[r2SCAN+rVV10] La2ZnSb4 in P-4m2, tetragonal, 121Sb Mössbauer effect: site-averaged isomer shift δ_IS (rel. to InSb) = -0.13 mm/s